Computed values

According to GGA-PBEsol, PtMn4TaC2 in Immm, No. 71 has a density ρ of 12.31 g cm⁻³, an average nearest-neighbor distance of 2.115 Å, a unit cell dimension a of 2.719 Å, a cell parameter along the b axis of 5.313 Å, a length of lattice vector c of 11.58 Å and a mean bond length between the Ta site and its 2 nearest neighbours of 2.357 Å.
According to r2SCAN meta-GGA, Ag8TiHfMg2 in Immm, No. 71 has a density ρ of 8.976 g cm⁻³, an average nearest-neighbor distance of 2.825 Å, a unit cell dimension a of 4.859 Å, a cell parameter along the b axis of 8.866 Å, a length of lattice vector c of 9.773 Å and a mean Ti–neighbor distance (10 nearest neighbors) of 2.846 Å.
At the r2SCAN meta-GGA level, Fe4AlGeSi4 in P4/mmm shows a density ρ of 6.07 g cm⁻³, a ΔE vs. competing phases of 85 meV/atom, an atomization energy per atom of 4.66 eV/atom and a density of states at the Fermi energy of 0.22 per eV per atom.
At the a learned potential level, Si23.6Al13.2Sc1.9O44.1N17.2 glass shows a density ρ of 2.736 g cm⁻³, an atom density of 80.321 atoms/nm³ and a cation coordination number (average) of 4.154.
At the r2SCAN meta-GGA level, Co4Si3 in Pnma, No. 62 shows a density ρ of 7.27 g cm⁻³, a ΔE vs. competing phases of 41 meV/atom, an atomization energy per atom of 5.07 eV/atom and a density of states at the Fermi energy of 0.27 per eV per atom.
According to r2SCAN meta-GGA, Cu2Ir3La in P6/mmm, No. 191 has a density ρ of 13.99 g cm⁻³, an average nearest-neighbor distance of 2.635 Å, a unit cell dimension a of 5.337 Å, a length of lattice vector c of 4.054 Å and a mean bond length between the Ir site and its 8 nearest neighbours of 2.607 Å.
At the r²SCAN+rVV10 level, IGZO glass (Zn:Ga:In = 64:31:5) (remark: a learned potential made the glass) shows a density ρ of 5.490 g cm⁻³, a Young's modulus of 98.788 GPa, an avg. CN of cations of 4.276, a bond length averaged over all bonds of 1.955 Å and a per-atom formation energy of -1.718 eV/atom.
At the r2SCAN meta-GGA level, TaTiTbN4 in P21/c, No. 14 shows a density ρ of 9.13 g cm⁻³ and a ΔE vs. competing phases of 1 meV/atom.
At the GGA-PBEsol level, KBa4Be4V2O18B4ICl2 in P42nm, No. 102 shows a density ρ of 3.97 g cm⁻³.
According to r²SCAN+rVV10, IGZO glass (Ga:In:Zn = 68:25:7) (remark: a learned potential made the glass) has a density ρ of 5.631 g cm⁻³, a Young's modulus of 105.813 GPa, an avg. CN of cations of 4.739, a bond length averaged over all bonds of 1.964 Å and a per-atom formation energy of -1.922 eV/atom.
According to r²SCAN+rVV10, TeSeO4 in Cc, No. 9 has a density ρ of 4.95 g cm⁻³, a ΔE vs. competing phases of -5 meV/atom and an atomization energy per atom of 3.72 eV/atom. Measurements on TeSeO4 (Cc) find a density of 4.927 g/cm³ (X-ray diffraction).
At the r²SCAN+rVV10 level, Hf-Y-Si-O glass (cation ratio Hf:Y:Si = 49:33:18) (remark: a learned potential made the glass) shows a density ρ of 6.759 g cm⁻³, a Young's modulus of 119.134 GPa, an avg. CN of cations of 5.939, a bond length averaged over all bonds of 2.120 Å and a per-atom formation energy of -3.638 eV/atom.
According to GGA-PBEsol, Ga3AlAg6Ca2 in P-6m2, No. 187 has a density ρ of 6.912 g cm⁻³, an average nearest-neighbor distance of 2.761 Å, a unit cell dimension a of 5.610 Å, a length of lattice vector c of 8.491 Å and a mean bond length between the Ca site and its 18 nearest neighbours of 3.425 Å.
At the r²SCAN+rVV10 level, 1T-VS2 in P-3m1, No. 164 shows a density ρ of 3.62 g cm⁻³, a ΔE vs. competing phases of 27 meV/atom, an atomization energy per atom of 4.73 eV/atom and a density of states at the Fermi energy of 0.15 per eV per atom.
At the r2SCAN meta-GGA level, HfSrSe3 in Amm2, No. 38 shows a density ρ of 5.878 g cm⁻³, an average nearest-neighbor distance of 2.679 Å, a unit cell dimension a of 5.197 Å, a cell parameter along the b axis of 7.277 Å, a length of lattice vector c of 7.515 Å and a mean bond length between the Sr site and its 12 nearest neighbours of 3.713 Å.
According to r2SCAN meta-GGA, Hf3Si2 in P4/mbm, No. 127 (no spin) has a density ρ of 10.96 g cm⁻³, an atomization energy per atom of 6.53 eV/atom and a density of states at the Fermi energy of 0.636 per eV per atom. In the lab, Hf3Si2 (U3Si2 type, P4/mbm) shows a density of 10.92 g/cm³.
At the r2SCAN meta-GGA level, Cu2AgI2Br2 in Cmm2, No. 35 (1 + 1 superlattice) shows a density ρ of 5.175 g cm⁻³, an average nearest-neighbor distance of 2.512 Å, a unit cell dimension a of 8.040 Å, a cell parameter along the b axis of 8.275 Å, a length of lattice vector c of 6.256 Å and a mean I–neighbor distance (3 nearest neighbors) of 2.642 Å.
At the r²SCAN+rVV10 level, BiK3Te3 in P213, No. 198 shows a density ρ of 4.34 g cm⁻³, a ΔE vs. competing phases of -13 meV/atom and an atomization energy per atom of 2.78 eV/atom.
At the r2SCAN meta-GGA level, NbZr4Si4 in Pnma, No. 62 shows a density ρ of 5.88 g cm⁻³, a ΔE vs. competing phases of -5 meV/atom, an atomization energy per atom of 6.27 eV/atom and a density of states at the Fermi energy of 0.37 per eV per atom.
At the r²SCAN+rVV10 level, Si-La-Ti-Te-O glass (cation ratio Si:La:Ti:Te = 44:24:17:15) (remark: a learned potential made the glass) shows a density ρ of 4.214 g cm⁻³, a Young's modulus of 73.294 GPa, an avg. CN of cations of 5.034, a bond length averaged over all bonds of 2.039 Å and a per-atom formation energy of -2.939 eV/atom.
At the r²SCAN+rVV10 level, Al18.5Si18.5O59.2N3.8 glass (remark: a learned potential made the glass) shows a density ρ of 2.71 g cm⁻³.
At the r²SCAN+rVV10 level, amorphous As31Se40Te29 (remark: a learned potential made the glass) shows a density ρ of 4.869 g cm⁻³, a Young's modulus of 15.115 GPa, an average CN of 2.367, a bond length averaged over all bonds of 2.533 Å and a per-atom formation energy of 0.024 eV/atom.
At the r2SCAN meta-GGA level, ZrFe2Cu6S8 in P-4m2, No. 115 (remark: not the ground state) shows a density ρ of 4.565 g cm⁻³, an average nearest-neighbor distance of 2.298 Å, a unit cell dimension a of 7.606 Å, a length of lattice vector c of 5.287 Å and a mean bond length between the Zr site and its 4 nearest neighbours of 2.433 Å.
At the r2SCAN meta-GGA level, GeIrO4 in R-3m, No. 166 shows a density ρ of 7.75 g cm⁻³, a ΔE vs. competing phases of 299 meV/atom, an atomization energy per atom of 4.81 eV/atom and a density of states at the Fermi energy of 0.39 per eV per atom.
According to r2SCAN meta-GGA, CuScS2 in P63mc has a density ρ of 3.95 g cm⁻³, a ΔE vs. competing phases of -28 meV/atom and an atomization energy per atom of 4.95 eV/atom.
At the r2SCAN meta-GGA level, Ruddlesden–Popper Ru2Sr3O7 in Ccce, No. 68 shows a density ρ of 6.09 g cm⁻³.
According to r2SCAN meta-GGA, amorphous Ti69Al25B6 (remark: a learned potential made the glass) has a density ρ of 4.134 g cm⁻³ and a per-atom formation energy of -0.152 eV/atom.
At the r²SCAN+rVV10 level, Al-Y-Zr-La-O glass (cation ratio Al:Y:Zr:La = 62:15:13:10) (remark: a learned potential made the glass) shows a density ρ of 4.14 g cm⁻³.
According to r2SCAN meta-GGA, Zn3Ba2Se5 in Cm, No. 8 has a density ρ of 5.19 g cm⁻³, a ΔE vs. competing phases of 100 meV/atom and an atomization energy per atom of 3.48 eV/atom.
According to r²SCAN+rVV10, germanium-antimony-selenium-sulfur glass (27 at.% Ge, 25 at.% Sb, 24 at.% Se and 24 at.% S) (remark: a learned potential made the glass) has a density ρ of 4.55 g cm⁻³.
At the r2SCAN meta-GGA level, double perovskite RuNiLa2O6 shows a density ρ of 7.23 g cm⁻³, a ΔE vs. competing phases of -22 meV/atom and an atomization energy per atom of 6.10 eV/atom.
At the r2SCAN meta-GGA level, Rh8NiLa3 in R-3m, No. 166 shows a density ρ of 10.1 g cm⁻³.